Cl4In2Mn (space group Pbam) | r²SCAN+U+rVV10 | energy above hull: 8 meV/atom | density: 3.85 g/cm³